{"formula": "Ga2SiS", "sg": "I-42d", "xc": "DFT (r2SCAN)", "remark": "signs depend on the cell's orientation", "ionic Pockels coefficient r63 [pm/V]": 0.35, "ionic Pockels coefficient r41 [pm/V]": -0.01}
{"formula": "L10 CoNi", "sg": "P4/mmm", "xc": "DFT (r2SCAN)", "C11 [GPa]": 465, "C12 [GPa]": 58.0, "C13 [GPa]": 156, "C33 [GPa]": 348, "C44 [GPa]": 146, "C66 [GPa]": 17.7}
{"formula": "ZnAu2Sr4", "sg": "R-3m", "xc": "DFT (r2SCAN)", "spectral position of the reflectivity minimum [nm]": 510, "reflectivity at the dip [%]": 34}
{"formula": "MnGa2S4", "sg": "Pm", "xc": "r2SCAN+SOC", "anisotropy constant K [MJ/m³]": 0.049, "E_MCA [meV per magnetic atom]": 0.047}
{"formula": "Li4UO5", "sg": "I4/m", "xc": "DFT (r2SCAN)", "remark": "without LO-TO splitting", "top zone-centre optical mode [1/cm]": 717}
{"formula": "AgCu2Pd", "sg": "Fm-3m", "xc": "DFT (r2SCAN)", "density of electronic states at εF [per eV per atom]": 0.28}
{"formula": "La3AsO6", "sg": "Cmc21", "xc": "DFT (r2SCAN)", "NLO coefficient d_powder [pm/V]": 2.96, "largest nonlinear optical coefficient d with fundamental and second harmonic polarised in the same direction [pm/V]": 7.28, "Miller's delta [pm/V]": 0.107}
{"formula": "Mn2HfAl", "sg": "Fm-3m", "xc": "DFT (r2SCAN)", "Mn–Al nearest-neighbor distance [Å]": 2.72, "Mn–Hf nearest-neighbor distance [Å]": 2.72}
{"formula": "In4MnCaS8", "sg": "R3m", "xc": "DFT (r2SCAN)", "avg. Bader charge (Ca) [e]": 1.51, "avg. Bader charge (Mn) [e]": 1.31, "avg. Bader charge (In) [e]": 1.44, "avg. Bader charge (S) [e]": -1.07}
{"formula": "CoAg2I4", "sg": "P-42m", "case": "spins 120° spiral", "xc": "rVV10", "maximum spin magnetic moment on a single atom [Bohr magnetons]": 2.275, "ΔE with respect to the parallel-spin start [meV per Co atom]": -6.693}
{"formula": "Pr5As2O10Cl", "sg": "C2/m", "xc": "r2SCAN shifted to the HSE06 gap", "n (λ = 589 nm, E at 7° to c)": 1.99, "refractive index along the b axis at 589 nm": 2.04, "refractive index at 589 nm nearly parallel to a*": 2.07}
{"formula": "ZnCdO2", "sg": "Cm", "xc": "DFT (r2SCAN)", "bulk modulus divided by modulus of rigidity": 3.84, "longitudinal sound velocity [km s⁻¹]": 5.18, "speed of sound (transverse waves) [km s⁻¹]": 2.28, "mean sound speed [km s⁻¹]": 2.57, "θD [K]": 325, "glass limit of κ_lat [W/(m K)]": 0.98}